Computed values

triclinic Ce₂Te₄O₁₁Cl₂ [P1̄, #2] was studied in r²SCAN, where its unit cell volume (Z = 2) equals 724.3 Å³.

rhombohedral InGaPAs [R3m, #160] was studied in PET-OMat-S (machine-learned potential), where its unit cell volume (hexagonal axes) equals 301.5 Å³ and its number of formula units Z equals 3.

Within r2SCAN+rVV10, monoclinic Ta₂VSe₆ (tantalum vanadium selenide) [C2/m, #12] is found to have a unit cell volume (Z = 2) of 412.4 Å³.

MnCo3 [P4/mmm] was studied in GGA-PBE, where its unit cell volume equals 42.28 Å³ and its number of atoms in the cell equals 4.

Within r2SCAN+rVV10, orthorhombic Ca₂CuSb₂ (calcium copper antimonide) [Cmc2₁, #36] is found to have a unit cell volume of 532.6 Å³ and a number of formula units Z of 4.

Within HSE, monoclinic Sr₂GeS₃ [C2/c, #15] is found to have a unit cell volume (24 atoms) of 616.9 Å³.

monoclinic Sr₂C₃ (strontium carbide) [C2/m, #12] was studied in r2SCAN+rVV10, where its unit cell volume equals 170.6 Å³ and its number of formula units Z equals 2.

Within r²SCAN, Na2TeO4 [I4/mmm] is found to have a unit cell volume of 179.9 Å³ and a number of atoms in the cell of 14.

Within GGA-PBEsol, rhombohedral In₆AlP₃As₄ [R3m, #160] is found to have a unit cell volume (hexagonal axes, 42 atoms) of 879.8 Å³.

W [Im-3m] was studied in GGA-PBE, where its unit cell volume equals 32.27 Å³, its number of atoms in the cell equals 2 and its volume per atom equals 16.14 Å³.

Sr4Nb3SbO14 [Cm] was studied in GGA-PBEsol, where its unit cell volume (Z = 2) equals 611.1 Å³.

Within MACE-MPA-0 (machine-learned potential), tetragonal Sc₂PbSnO₆ (scandium lead tin oxide) [P4/mmm, #123] is found to have a unit cell volume of 148.0 Å³ and a number of atoms in the cell of 10.

Within r²SCAN, trigonal Sr₂SF₂ [P3̄m1, #164] is found to have a unit cell volume (5 atoms) of 103.4 Å³.

triclinic LiBaSbICl₅ [P1, #1] was studied in GGA-PBEsol, where its unit cell volume (9 atoms) equals 269.7 Å³ and its volume per atom equals 29.96 Å³.

Within GGA-PBEsol, ZrO2 [P42/nmc] is found to have a unit cell volume (Z = 2) of 66.06 Å³ and a volume per atom of 11.01 Å³.

cubic Th₃SnN (thorium tin nitride) [Pm3̄m, #221] was studied in r²SCAN, where its unit cell volume equals 124.4 Å³ and its number of atoms in the cell equals 5.